Computed values

Au$_{8}$PdRh$_{6}$Ru$_{9}$ (space group P$\bar{6}$2m) by DFT-r2SCAN -> unit cell volume 358.6 Å³, number of formula units Z 1, volume per atom 14.94 Å³
In$_{2}$PAs (space group P$\bar{4}$m2) by DFT-PBEsol -> unit cell volume 214.1 Å³, number of formula units Z 2, volume per atom 26.76 Å³
bromide of Millon's base (space group P6$_{3}$/mmc) by DFT-r2SCAN -> volume of the conventional unit cell 435.7 Å³, number of atoms in the cell 16, volume per atom 27.23 Å³
KTlO (space group C2/m) by DFT-PBE -> conventional cell volume 297.8 Å³, number of atoms in the cell 12
ZrHf$_{2}$SeS$_{5}$ (space group Cm) by DFT-r2SCAN -> unit cell volume 421.5 Å³, number of atoms in the cell 18, volume per atom 23.42 Å³
ordered Al$_{0.25}$In$_{0.75}$N (space group P$\bar{4}$3m) by MACE-MPA-0 (machine-learned potential) -> cell volume 116.0 Å³, number of atoms in the cell 8
RhOF$_{3}$ (space group P4$_{2}$/mnm) by r2SCAN+rVV10 -> conventional cell volume 236.8 Å³, number of formula units Z 4, volume per atom 11.84 Å³
AgHSe (space group Cc) by PET-OMAD-S (machine-learned potential) -> cell volume V 221.0 Å³, number of atoms in the cell 12, volume per atom 18.41 Å³